Simulation summary

At the DFT (r2SCAN) level, orthorhombic MnNbTi in Imma, No. 74 shows a spectral width of the hyperbolic regime of 0.00 eV and an average interband contribution to Im(ε) in the 800–2500 nm range of 45.